Ru (0001)/monolayer InSe by r²SCAN+rVV10 → Wad (unrelaxed) 1.207 J/m^2, equilibrium interlayer distance deq 2.331 Å, WF of the contact 5.209 eV
monolayer BiOBr on TiTe2 by r²SCAN+rVV10 → Wad (unrelaxed) 0.215 J/m^2, equilibrium interlayer distance deq 3.585 Å, WF of the contact 5.016 eV, vacuum level (VL) shift due to the added sheet -0.061 eV
NiSi₂ (110)/monolayer PtSe₂ by r²SCAN+rVV10 → Wad (unrelaxed) 0.507 J/m^2, equilibrium interlayer distance deq 2.867 Å, WF of the contact 4.796 eV, vacuum level (VL) shift due to the added sheet 0.090 eV
monolayer Sb2Te3 on Hf(10-10) by r²SCAN+rVV10 (remark: the sheet didn't stay whole) → Wad (unrelaxed) 4.30 J/m^2, equilibrium interlayer distance deq 1.64 Å, WF of the contact 3.90 eV, vacuum level (VL) shift due to the added sheet 0.554 eV
monolayer ZrS2 on Au(110) by r²SCAN+rVV10 → Wad (unrelaxed) 0.804 J/m^2, equilibrium interlayer distance deq 2.349 Å, WF of the contact 5.002 eV
RuAl (110)/monolayer WSi₂N₄ by r²SCAN+rVV10 → Wad (unrelaxed) 0.415 J/m^2, equilibrium interlayer distance deq 3.33 Å, WF of the contact 4.88 eV, vacuum level (VL) shift due to the added sheet -0.776 eV
Sc (0001)/monolayer SnS by r²SCAN+rVV10 (remark: the sheet didn't stay whole) → Wad (unrelaxed) 4.958 J/m^2, WF of the contact 3.718 eV, vacuum level (VL) shift due to the added sheet 0.424 eV
1T-TaS₂/monolayer ZrSe₂ by r²SCAN+rVV10 → Wad (unrelaxed) 0.275 J/m^2, equilibrium interlayer distance deq 3.258 Å, WF of the contact 5.179 eV
1T-TaSe₂/monolayer ZrS₃ by r²SCAN+rVV10 → Wad (unrelaxed) 0.276 J/m^2, equilibrium interlayer distance deq 3.372 Å, WF of the contact 4.827 eV
NiSi₂ (111)/monolayer ZrS₂ by r²SCAN+rVV10 → Wad (unrelaxed) 1.04 J/m^2, equilibrium interlayer distance deq 2.33 Å, WF of the contact 4.52 eV, vacuum level (VL) shift due to the added sheet 0.781 eV
1T-TaS₂/monolayer PtTe₂ by r²SCAN+rVV10 → Wad (unrelaxed) 0.328 J/m^2, equilibrium interlayer distance deq 3.31 Å, WF of the contact 5.21 eV, vacuum level (VL) shift due to the added sheet -0.445 eV
Cr (100)/monolayer PdSe₂ by r²SCAN+rVV10 (remark: the sheet didn't stay whole) → Wad (unrelaxed) 5.85 J/m^2, equilibrium interlayer distance deq 1.38 Å, WF of the contact 4.13 eV, vacuum level (VL) shift due to the added sheet 1.36 eV
TaC (100)/monolayer InSe by r²SCAN+rVV10 → Wad (unrelaxed) 0.550 J/m^2, equilibrium interlayer distance deq 3.07 Å, WF of the contact 3.60 eV, vacuum level (VL) shift due to the added sheet 0.541 eV
Pb (111)/monolayer MoSe₂ by r²SCAN+rVV10 → Wad (unrelaxed) 0.441 J/m^2, equilibrium interlayer distance deq 3.31 Å, WF of the contact 3.77 eV, vacuum level (VL) shift due to the added sheet 0.508 eV
monolayer WSe2 on Sb(0001) by r²SCAN+rVV10 → Wad (unrelaxed) 0.258 J/m^2, equilibrium interlayer distance deq 3.53 Å, WF of the contact 4.21 eV, vacuum level (VL) shift due to the added sheet -0.0903 eV
monolayer WSSe (S side down) on V(110) by r²SCAN+rVV10 → Wad (unrelaxed) 1.930 J/m^2, equilibrium interlayer distance deq 2.076 Å, WF of the contact 4.969 eV, vacuum level (VL) shift due to the added sheet -0.979 eV
monolayer SnO on Ag(111) by r²SCAN+rVV10 → Wad (unrelaxed) 0.815 J/m^2, equilibrium interlayer distance deq 2.531 Å, WF of the contact 4.525 eV, vacuum level (VL) shift due to the added sheet -0.957 eV
Ru (11-20)/monolayer SnO by r²SCAN+rVV10 (remark: the sheet didn't stay whole) → Wad (unrelaxed) 2.71 J/m^2, equilibrium interlayer distance deq 2.16 Å, WF of the contact 4.49 eV, vacuum level (VL) shift due to the added sheet 0.244 eV
RuO₂ (110)/monolayer PtSe₂ by r²SCAN+rVV10 → Wad (unrelaxed) 0.453 J/m^2, equilibrium interlayer distance deq 2.203 Å, WF of the contact 5.462 eV, vacuum level (VL) shift due to the added sheet -0.178 eV
NbC (100)/monolayer h-BN by r²SCAN+rVV10 → Wad (unrelaxed) 0.411 J/m^2, equilibrium interlayer distance deq 3.381 Å, WF of the contact 3.675 eV, vacuum level (VL) shift due to the added sheet -0.473 eV
Mo (100)/monolayer α-In₂Se₃ (tetrahedral In down) by r²SCAN+rVV10 (remark: the sheet didn't stay whole) → Wad (unrelaxed) 5.19 J/m^2, equilibrium interlayer distance deq 1.70 Å, WF of the contact 3.93 eV, vacuum level (VL) shift due to the added sheet 1.44 eV
Pt (110)/monolayer GeS by r²SCAN+rVV10 (remark: the sheet didn't stay whole) → Wad (unrelaxed) 3.71 J/m^2, equilibrium interlayer distance deq 1.47 Å, WF of the contact 5.43 eV, vacuum level (VL) shift due to the added sheet -1.12 eV
monolayer BiOCl on Zn(0001) by r²SCAN+rVV10 → Wad (unrelaxed) 0.287 J/m^2, equilibrium interlayer distance deq 3.264 Å, WF of the contact 4.274 eV, vacuum level (VL) shift due to the added sheet 0.148 eV
Nb₂CS₂/monolayer phosphorene by r²SCAN+rVV10 → Wad (unrelaxed) 0.339 J/m^2, equilibrium interlayer distance deq 3.30 Å, WF of the contact 5.78 eV, vacuum level (VL) shift due to the added sheet -0.537 eV